r2SCAN predicts that the (101) surface of Ag4Bi2O5 (space group Pnna) (ending in BiO over O) has an outward displacement of the outermost O atoms relative to the slab centre of -0.14 Å and an outward displacement of the outermost Bi atoms relative to the slab centre of -0.16 Å.

r2SCAN+U gives rhombohedral Zn₂Fe₃CrO₈ (space group R3̄m, rhombohedral) (calculated at 300 K) a median heat-carrier MFP of 190 nm, a median heat-carrier speed of 3.6 km s⁻¹ and a median relaxation time of heat-carrying phonons of 40 ps.

r2SCAN gives tetragonal NbV₅Ir₂ (space group P4̄m2, tetragonal) a reflectivity (450 nm) of 63 %, a reflectivity (550 nm) of 66 %, a reflectivity (633 nm) of 66 % and a reflectivity (650 nm) of 67 %.

PBEsol+DMFT predicts that monoclinic BaTi₂AlO₆ (space group Cm, monoclinic) (-2% strain applied along the [001] axis) has a largest lasting magnetic moment of any d shell in the paramagnetic regime of 0.984 μ_B and a max. instantaneous d moment of 1.389 μ_B.

r2SCAN+rVV10 shifted to the HSE06 gap predicts that orthorhombic BaZnMnTe₃ (space group Cmcm, orthorhombic) has a calculated offset of the absorption onset above the band gap of 0.65 eV, an E_onset (direct absorption, α = 10/μm) of 2.96 eV, an optical absorption coefficient for vertical transitions at a wavelength of 589 nm of 0.39 per μm and an ideal solar conversion efficiency of a 0.5 micron thick PV cell without phonon-assisted absorption of 13.2 %.

HSE06 + SOC predicts that electron carriers in monoclinic CaB₂S₃O₁₃ (space group P2₁/m, monoclinic) has a maximum PF/τ at 600 K of 10 ×10¹⁰ W/(m K² s) and a maximum PF/τ at 900 K of 16 ×10¹⁰ W/(m K² s).

rVV10 gives monoclinic SbPSSe₂ (space group Cm, monoclinic) a mass per unit volume of 4.420 g/cc, an average nearest-neighbour interatomic distance of 2.466 Å, a lattice parameter a of 13.82 Å, a cell length b of 3.822 Å, a lattice parameter c of 9.841 Å and a conventional unit-cell parameter β of 97.79 deg.

PBEsol gives BeHg4S3Te2 (space group R3m) (remark: without LO-TO splitting) a maximum zone-center phonon frequency (no LO-TO splitting) of 476 cm^-1.